- rock-salt SrO [Fm-3m]: r²SCAN E_b (hydrogenic donor) 43.12 meV, donor Bohr radius 9.6 angstrom, static permittivity ε_s in the screened Coulomb potential of a point charge 17.0
- tetragonal Cu2WS4 (001)/cubic TbN (100): r²SCAN+rVV10 ideal work of separation 0.50 J/m², shortest interfacial contact distance 3.08 angstrom, interface dipole potential step ΔV 0.84 eV
- Sc2Zn [Cmcm]: PET-OMat-S (machine-learned potential) frequency of the lowest Γ-point optical mode (negative values denote imaginary frequencies) 52.47 cm^-1
- MgScAlO4 [R3m]: r²SCAN ΔH_f -3.38 eV/atom